CaCoGa2 in R-3m; r2SCAN; Im ε_inter at ħω = 0.5 eV 54; Im ε_inter at ħω = 0.75 eV 54; Im ε_inter at ħω = 1 eV 44; Im ε_inter at ħω = 1.25 eV 30; Im ε_inter at ħω = 1.5 eV 21; Im ε_inter at ħω = 2 eV 11
Sc2Ru3Sn5 in I-43m, cubic; r2SCAN; Im ε_inter at ħω = 0.5 eV 23; Im ε_inter at ħω = 0.75 eV 15; Im ε_inter at ħω = 1 eV 13; Im ε_inter at ħω = 1.25 eV 11; Im ε_inter at ħω = 1.5 eV 14; Im ε_inter at ħω = 2 eV 17
BaPdPtGa2 in P4/nmm, tetragonal; r2SCAN; Im ε_inter at ħω = 3 eV 7.7; Im ε_inter at ħω = 5 eV 5.8
BaLaSe2 in P63/mmc; r²SCAN+rVV10; Im ε_inter at ħω = 0.5 eV 18; Im ε_inter at ħω = 0.75 eV 5.9; Im ε_inter at ħω = 1 eV 3.1; Im ε_inter at ħω = 1.25 eV 3.1; Im ε_inter at ħω = 1.5 eV 1.9; Im ε_inter at ħω = 2 eV 1.9
Rh3Au2In8 in Cmmm; r2SCAN; Im ε_inter at ħω = 3 eV 13; Im ε_inter at ħω = 5 eV 6.1
Ca2Cu3Zn4 in Fmmm, orthorhombic; r2SCAN; Im ε_inter at ħω = 3 eV 6.6; Im ε_inter at ħω = 5 eV 4.0
Hf6ZrAl in Amm2; r2SCAN; Im ε_inter at ħω = 3 eV 11; Im ε_inter at ħω = 5 eV 8.4
NaSr3Mg8 in R3m, rhombohedral; r2SCAN; Im ε_inter at ħω = 3 eV 5.1; Im ε_inter at ħω = 5 eV 1.7
Rh5SnGe in P4/mmm; r2SCAN; Im ε_inter at ħω = 3 eV 14; Im ε_inter at ħω = 5 eV 6.6
Y4PdPt3 in Pmm2; r2SCAN; Im ε_inter at ħω = 0.5 eV 29; Im ε_inter at ħω = 0.75 eV 32; Im ε_inter at ħω = 1 eV 22; Im ε_inter at ħω = 1.25 eV 20; Im ε_inter at ħω = 1.5 eV 16; Im ε_inter at ħω = 2 eV 12
Sc3Rh2Al in P4/mmm, tetragonal; r2SCAN; Im ε_inter at ħω = 3 eV 11; Im ε_inter at ħω = 5 eV 11
Y2B5 in P21/c, monoclinic; r2SCAN; Im ε_inter at ħω = 0.5 eV 43; Im ε_inter at ħω = 0.75 eV 35; Im ε_inter at ħω = 1 eV 27; Im ε_inter at ħω = 1.25 eV 19; Im ε_inter at ħω = 1.5 eV 15; Im ε_inter at ħω = 2 eV 14
ZnIn6Bi in C2/m, monoclinic; r2SCAN; Im ε_inter at ħω = 0.5 eV 159; Im ε_inter at ħω = 0.75 eV 97; Im ε_inter at ħω = 1 eV 69; Im ε_inter at ħω = 1.25 eV 51; Im ε_inter at ħω = 1.5 eV 42; Im ε_inter at ħω = 2 eV 24
CaRhN in P4/mmm, tetragonal; r2SCAN; Im ε_inter at ħω = 0.5 eV 19; Im ε_inter at ħω = 0.75 eV 11; Im ε_inter at ħω = 1 eV 9.9; Im ε_inter at ħω = 1.25 eV 12; Im ε_inter at ħω = 1.5 eV 12; Im ε_inter at ħω = 2 eV 13
LaPdAuIn in R3m, rhombohedral; r2SCAN; Im ε_inter at ħω = 3 eV 11; Im ε_inter at ħω = 5 eV 6.9
Mn2CuGa4 in I4/mmm, tetragonal; r2SCAN; Im ε_inter at ħω = 0.5 eV 59; Im ε_inter at ħω = 0.75 eV 37; Im ε_inter at ħω = 1 eV 27; Im ε_inter at ħω = 1.25 eV 18; Im ε_inter at ħω = 1.5 eV 15; Im ε_inter at ħω = 2 eV 16